Calculated properties

Formula; Space group; Method; Energy above the convex hull [meV per atom]; Cohesive energy per atom [eV per atom]; DOS(EF) [per eV per atom]; γ_bare [mJ/(mol K²)]; Density [g/cc]
AlY4; No. 87; r²SCAN; 36; 4.18; 0.76; 8.90; 4.25